Computed values

Calculations on the V_{As} defect in orthorhombic As2Ca2Mg (Cmc21) (site 4a at 0 0.18 0.75) with DD-RSH-CAM yield a trap level Et − Ev (+1/+2) of 0.45 eV, a trap depth Ec − Et (+1/+2) of 1.64 eV, a trap level Et − Ev (0/+1) of 1.89 eV and a trap depth Ec − Et (0/+1) of 0.20 eV.